At the HSE06 + SOC level, electrons as charge carriers in Ag1 Cu1 Ga2 Se4 (I-4) shows a S (600 K, doping 1e+18 cm⁻³) of -314 uV/K, a S (600 K, doping 1e+19 cm⁻³) of -140 uV/K and a S (600 K, doping 1e+20 cm⁻³) of -44 uV/K. According to r2SCAN + SOC, holes in Na2ZnGe2S6 (Cc) has a S (600 K, doping 1e+18 cm⁻³) of 682 uV/K, a S (600 K, doping 1e+19 cm⁻³) of 484 uV/K, a S (600 K, doping 1e+20 cm⁻³) of 291 uV/K and a S (600 K, doping 1e+21 cm⁻³) of 122 uV/K. At the HSE06 + SOC level, electrons in Ca4Sb2S (I-42d) shows a S (600 K, doping 1e+18 cm⁻³) of -656 uV/K, a S (600 K, doping 1e+19 cm⁻³) of -460 uV/K, a S (600 K, doping 1e+20 cm⁻³) of -278 uV/K and a S (600 K, doping 1e+21 cm⁻³) of -142 uV/K. At the r2SCAN + SOC level, free holes in Al1 Ba2 Bi1 O6 (Fm-3m) (remark: The undoped crystal's own electrons and holes change the coefficient by 10 μV/K or more up to 10¹⁸ per cm³ at 300 K, up to 10²⁰ at 600 K and up to 10²⁰ at 900 K, and the second set's often at heavier doping and lower temperature too. Those values, of which some even have their sign reversed, hang on the gap, and on giving electrons and holes the same relaxation time. r2SCAN usually makes a gap too narrow. HSE06 gives these bands a gap of 1.24 eV) shows a S (600 K, doping 1e+18 cm⁻³) of -161 uV/K, a S (600 K, doping 1e+19 cm⁻³) of 108 uV/K, a S (600 K, doping 1e+20 cm⁻³) of 391 uV/K and a S (600 K, doping 1e+21 cm⁻³) of 207 uV/K.